DFT results

With r2SCAN+rVV10, we obtain for Bi3Se4Br (C2/m) a phonon contribution to the entropy (T = 50 K) of 75.2 J/(mol K), a phonon contribution to the entropy (T = 100 K) of 168.8 J/(mol K), a phonon contribution to the entropy (T = 200 K) of 291.2 J/(mol K), a phonon contribution to the entropy (T = 298 K) of 368.0 J/(mol K), a phonon contribution to the entropy (T = 600 K) of 505.6 J/(mol K) and a phonon contribution to the entropy (T = 1000 K) of 607.2 J/(mol K).
With GGA-PBEsol, we obtain for MgCd$_{3}$Te$_{4}$ (I-42m) a softest optical mode frequency at q = 0 (negative if unstable) of 36.43 cm-1, a mean linear expansion coefficient α at room temperature of 4.360 ×10⁻⁶ K⁻¹, a Gruneisen gamma at room temperature of 0.445, an isobaric heat capacity C$_{p}$ at room temperature of 193.36 J/(mol K) and an entropy at 298.15 K of 364.40 J/(mol K).
Calculations on Zr$_{9}$C$_{2}$N$_{4}$ (P-3c1) with r2SCAN, harmonic, at constant volume yield a r2SCAN harmonic phonon heat capacity at 298 K of 308 J/(mol K).
With r²SCAN, we obtain for BaAg$_{4}$As$_{3}$ (P4/mmm) a distance to the convex hull of 57 meV/atom, an E$_{coh}$ of 3.10 eV per atom, a density of states at the Fermi energy of 0.27 per eV per atom, a γ$_{band}$ of 5.20 mJ/(mol K²) and a crystallographic density D$_{x}$ of 7.40 g/cm3.